Simulation summary

Mn4Pd3Fe (P4/mmm) | r2SCAN | lowest zone-center optical phonon frequency (negative if imaginary): 82.51 cm⁻¹